Computed values

1. trigonal ZrTe2(0001)/tetragonal ZnSiAs2(110) junction: r2SCAN+rVV10 (remark: this method failed a lab check: work of separation) work of separation 0.25 J m-2
2. double perovskite Ba2MgMoO6, Mg on the Mo site (Mg(Mo)): DFT-HSE06 (remark: further charges may be stable) transition level (3-/4-) above Ev 2.02 eV, transition level (3-/4-) below Ec 1.44 eV